We ran r2SCAN + spin-orbit coupling on CrFe7Al4 (space group P-3m1) and found that its orbital moments (spins along c, Cr) is -0.014 μB.

When Ni4Rh5 (space group I4/mmm) is calculated with r2SCAN + spin-orbit coupling, the orbital moments (spins along c, Ni) is 0.058 μB and the orbital moments (spins along a, Ni) is 0.051 μB.